Simulation summary

compound	space group	theory	result
Ca4Ni4Al	C2/m	r2SCAN	cell volume V (Z = 2) 367.3 Å³
trigonal LiScTe2	P-3m1, #164	rMS-RPBEl	cell volume (4 atoms) 106.2 Å³
orthorhombic PtAg	Pmmn, #59	EAM (force field)	volume of the unit cell 62.03 Å³; number of atoms in the cell 4
orthorhombic TlBiO2Cl2	Pmma, #51	optB86b-vdW	volume of the conventional unit cell 213.4 Å³; number of formula units Z 2; volume per atom 17.78 Å³
orthorhombic Ag2ZnZrSe4	Fmm2, #42	PET-OMat-S (machine-learned potential)	cell volume (Z = 4) 864.9 Å³
cubic RhFe7	Fm-3m, #225	r2SCAN+rVV10	unit cell volume (32 atoms) 397.2 Å³; volume per atom 12.41 Å³
Pt5GaP	P4/mmm	r2SCAN	cell volume V (Z = 1) 105.5 Å³
orthorhombic ordered In0.75Al0.25P0.75Sb0.25	Aem2, #39	PBEsol	cell volume (32 atoms) 828.9 Å³; volume per atom 25.90 Å³
GaAlP2	R3m	PBEsol	cell volume V (hexagonal axes) 243.5 Å³; number of formula units Z 3; volume per atom 20.29 Å³
monoclinic Ac3BiFe4O12	Pm, #6	r2SCAN+U	unit-cell volume 253.8 Å³; number of formula units Z 1
monoclinic GeCSi10	Cm, #8	LDA	unit cell volume (Z = 2) 432.5 Å³; volume per atom 18.02 Å³
hexagonal MgSiN2	P-6m2, #187	PBE+D3(BJ)	volume of the unit cell 38.98 Å³; number of formula units Z 1